Crystal & Symmetry & System & Method & Remark & Result \\
\hline
KV$_{3}$O$_{8}$ (potassium trivanadate) & P2$_{1}$/m & p-type conduction & r²SCAN + SOC & The holes are so heavy that they may hop rather than move in bands, which the calculation assumes & absolute Seebeck coefficient S(T = 600 K) at doping level N = 1e+18 cm⁻³ 804 μV K⁻¹; absolute Seebeck coefficient S(T = 600 K) at doping level N = 1e+19 cm⁻³ 605 μV K⁻¹; absolute Seebeck coefficient S(T = 600 K) at doping level N = 1e+20 cm⁻³ 407 μV K⁻¹; absolute Seebeck coefficient S(T = 600 K) at doping level N = 1e+21 cm⁻³ 209 μV K⁻¹ \\
BaMg2Se3 & Immm & electrons & HSE06 + SOC & - & absolute Seebeck coefficient S(T = 600 K) at doping level N = 1e+18 cm⁻³ -472 μV K⁻¹; absolute Seebeck coefficient S(T = 600 K) at doping level N = 1e+19 cm⁻³ -277 μV K⁻¹; absolute Seebeck coefficient S(T = 600 K) at doping level N = 1e+20 cm⁻³ -110 μV K⁻¹ \\